{"compound": "2H-CuO2Y", "system": "-4.5% biaxial strain in (0001), no Poisson relaxation", "method": "mBJ", "remark": "doubtful", "hole eff. mass (directional harmonic avg.) [m₀]": 2.901}